Simulation summary

Q: What does DFT-PBEsol give for BaAg2Ga (R-3m) (+1.5% biaxial strain in the (0001) plane, other dimensions held)?
A: The calculated bandgap is 0.00 eV.

Q: What does DFT-r2SCAN give for MnCr5O16 (P2_1/c, #14)?
A: The calculated bandgap is 0.46 eV.

Task: estimate the vdW-DF-cx result for RaHgTeS (Cmc21).
Answer: calculated bandgap 0.63 eV

Task: estimate the DFT-HSE06 result for ScInN2 (P3m1) (-3% biaxial strain in the (0001) plane).
Answer: calculated bandgap 2.53 eV

Q: What does DFT-HSE06 give for Cs2CaSnCl6 (Fm-3m, #225)?
A: The calculated bandgap is 4.46 eV.

Q: What does G0W0 with spin-orbit coupling give for NbSe2Cl2 (C2/m, #12)?
A: The calculated bandgap is 1.83 eV.

Q: What does AM05 give for antifluorite Na2S (Fm-3m) (+2% biaxial strain in the (001) plane)?
A: The calculated bandgap is 2.46 eV.

Task: estimate the r2SCAN+rVV10 result for SrS4O13 (P1).
Answer: calculated bandgap 5.87 eV

Task: estimate the r2SCANh result for defect chalcopyrite ZnGa2S4.
Answer: calculated bandgap 3.59 eV

Q: What does DFT-HSE06 give for K5BP2Cl2 (Cmmm)?
A: The calculated bandgap is 2.25 eV.

Q: What does DFT (LDA) give for brucite MgH2O2 (+3.6% shear strain between [11-20] and [1-100])?
A: The calculated bandgap is 4.38 eV.

Task: estimate the DFT (LDA) result for Ca3PCl3 (Pm-3m).
Answer: calculated bandgap 1.46 eV